Simulation summary

delafossite YCuO2 in R-3m by DFT-PBEsol => cell volume (hexagonal axes) 180.8 Å³, number of formula units Z 3